Calculated properties

Li2O8Ti3Zn (P213) by rigid-ion Morse (force field) → cell volume V (56 atoms) 593.4 Å³
AgCo2Nb4 (Cmmm) by SOGGA11 → cell volume V 220.4 Å³, number of formula units Z 2, volume per atom 15.75 Å³
Cu13Pd2 (P-1) by GFN1-xTB (tight binding) → cell volume V (15 atoms) 209.2 Å³, volume per atom 13.95 Å³
MnGa (Pm-3m) by DFT (PBE) (remark: not the ground state) → cell volume V (2 atoms) 28.44 Å³